Computed values

With r²SCAN, we obtain for tetragonal Ag₄Zr₃ (I4/mmm) a unit cell volume (14 atoms) of 273.6 Å³.
Calculations on tetragonal HfOTe (P4/nmm) with MS0 yield a unit cell volume of 122.7 Å³ and a number of atoms in the cell of 6.
With GGA-PBEsol, we obtain for trigonal C₃HfNbV (P3̄m1) a unit cell volume (Z = 2) of 127.6 Å³.
Calculations on tetragonal Si₄TaW (P4/mmm) with r²SCAN yield a unit cell volume of 83.55 Å³ and a number of formula units Z of 1.
Calculations on TiPt6Sn (P4/mmm) with HSE yield a unit cell volume (8 atoms) of 124.5 Å³ and a volume per atom of 15.56 Å³.
With DFT-LDA, we obtain for cubic NiPdSnTi (F4̄3m) a unit cell volume (16 atoms) of 235.9 Å³.
Calculations on tetragonal B₂CLaNi₂ (I4/mmm) with r²SCAN yield a unit cell volume of 139.6 Å³, a number of atoms in the cell of 12 and a volume per atom of 11.63 Å³.
With GGA-PBEsol, we obtain for tetragonal Al₂Ni₂Y (I4/mmm) a unit cell volume of 319.9 Å³ and a number of atoms in the cell of 20.
Calculations on tetragonal Au₃BaIn (I4mm) with rev-vdW-DF2 yield a unit cell volume of 256.1 Å³, a number of formula units Z of 2 and a volume per atom of 25.61 Å³.
With r²SCAN+rVV10, we obtain for Mo2NiSi2 (P4/mbm) a unit cell volume of 131.6 Å³, a number of formula units Z of 2 and a volume per atom of 13.16 Å³.
With vdW-DF, we obtain for rhombohedral F₆SnZn (R3̄) a unit cell volume (hexagonal axes, 24 atoms) of 320.6 Å³.
Calculations on GaAlNSb (Pmm2) with GGA-PBE yield a unit cell volume of 76.24 Å³ and a number of formula units Z of 1.